HSE06 run on Ca3 Mn2 O12 Si3 (space group #88) finished: calculated E_gap = 2.97 eV
HSE06 run on Co6 Ge2 Sc3 U1 (space group #156) finished: calculated E_gap = 0.00 eV
PBEsol+DMFT run on Pt1 Rh1 (space group #129) finished: calculated E_gap = 0.00 eV
HSE06 run on Br6 Ca1 Li2 Pb1 (space group #146) finished: calculated E_gap = 4.49 eV